- Ga2GeS (I-42d): r2SCAN + SOC (remark: The undoped crystal's own electrons and holes change the coefficient by 10 μV/K or more up to 10¹⁸ per cm³ at 900 K, and the second set's often at heavier doping and lower temperature too. Those values hang on the gap, and on giving electrons and holes the same relaxation time. r2SCAN usually makes a gap too narrow. HSE06 gives these bands a gap of 1.54 eV) carrier concentration n = p in the undoped material at 900 K 2.9e+16 per cm³
- CsCl-type LiAg: r2SCAN + SOC (remark: The undoped crystal's own electrons and holes change the coefficient by 10 μV/K or more up to 10²⁰ per cm³ at 300 K, up to 10²¹ at 600 K and up to 10²¹ at 900 K, and the second set's often at heavier doping and lower temperature too. Those values, of which some even have their sign reversed, hang on the overlap, and on giving electrons and holes the same relaxation time. r2SCAN can close a real gap. HSE06 gives these bands no gap) carrier concentration n = p in the undoped material at 300 K 7.2e+21 per cm³, carrier concentration n = p in the undoped material at 600 K 7.2e+21 per cm³, carrier concentration n = p in the undoped material at 900 K 7.3e+21 per cm³
- Sr4RhNbO8 (#65): r2SCAN + SOC carrier concentration n = p in the undoped material at 900 K 6.4e+15 per cm³
- AgCuS (#63): r2SCAN + SOC (remark: The undoped crystal's own electrons and holes change the coefficient by 10 μV/K or more up to 10¹⁹ per cm³ at 600 K and up to 10²⁰ at 900 K, and the second set's often at heavier doping and lower temperature too. Those values, of which some even have their sign reversed, hang on the gap, and on giving electrons and holes the same relaxation time. r2SCAN usually makes a gap too narrow. HSE06 gives these bands a gap of 1.04 eV) carrier concentration n = p in the undoped material at 300 K 8.9e+15 per cm³, carrier concentration n = p in the undoped material at 600 K 1.5e+18 per cm³, carrier concentration n = p in the undoped material at 900 K 1.1e+19 per cm³
- SrSe2 (#140): HSE06 + SOC carrier concentration n = p in the undoped material at 900 K 1.2e+16 per cm³
- Ba3Zn2As4 (C2/m): HSE06 + SOC carrier concentration n = p in the undoped material at 300 K 3.3e+19 per cm³, carrier concentration n = p in the undoped material at 600 K 6.1e+19 per cm³, carrier concentration n = p in the undoped material at 900 K 9.2e+19 per cm³
- Pd2Sb (Cmc21): r2SCAN + SOC (remark: The undoped crystal's own electrons and holes change the coefficient by 10 μV/K or more up to 10²¹ per cm³ at 300 K, up to 10²¹ at 600 K and up to 10²¹ at 900 K, and the second set's often at heavier doping and lower temperature too. Those values, of which some even have their sign reversed, hang on the overlap, and on giving electrons and holes the same relaxation time. HSE06 gives these bands no gap) carrier concentration n = p in the undoped material at 300 K 1.1e+21 per cm³, carrier concentration n = p in the undoped material at 600 K 1.2e+21 per cm³, carrier concentration n = p in the undoped material at 900 K 1.3e+21 per cm³
- AuScSnTe3 (#11): r2SCAN + SOC (remark: The undoped crystal's own electrons and holes change the coefficient by 10 μV/K or more up to 10¹⁹ per cm³ at 600 K and up to 10²⁰ at 900 K, and the second set's often at heavier doping and lower temperature too. Those values hang on the gap, and on giving electrons and holes the same relaxation time. r2SCAN usually makes a gap too narrow. HSE06 gives these bands a gap of 0.54 eV) carrier concentration n = p in the undoped material at 300 K 8.6e+16 per cm³, carrier concentration n = p in the undoped material at 600 K 5e+18 per cm³, carrier concentration n = p in the undoped material at 900 K 2.8e+19 per cm³
- CdAlSbTe (R3m): HSE06 + SOC carrier concentration n = p in the undoped material at 900 K 1.2e+15 per cm³
- IrS2 (#62): r2SCAN + SOC (remark: The undoped crystal's own electrons and holes change the coefficient by 10 μV/K or more up to 10¹⁸ per cm³ at 600 K and up to 10²⁰ at 900 K, and the second set's often at heavier doping and lower temperature too. Those values hang on the gap, and on giving electrons and holes the same relaxation time. r2SCAN usually makes a gap too narrow. HSE06 gives these bands a gap of 1.11 eV) carrier concentration n = p in the undoped material at 300 K 6.1e+14 per cm³, carrier concentration n = p in the undoped material at 600 K 8.9e+17 per cm³, carrier concentration n = p in the undoped material at 900 K 1.4e+19 per cm³
- RuPS (#14): r2SCAN + SOC (remark: The undoped crystal's own electrons and holes change the coefficient by 10 μV/K or more up to 10¹⁸ per cm³ at 600 K and up to 10¹⁹ at 900 K, and the second set's often at heavier doping and lower temperature too. Those values hang on the gap, and on giving electrons and holes the same relaxation time. r2SCAN usually makes a gap too narrow. HSE06 gives these bands a gap of 1.23 eV) carrier concentration n = p in the undoped material at 600 K 2.6e+17 per cm³, carrier concentration n = p in the undoped material at 900 K 5.3e+18 per cm³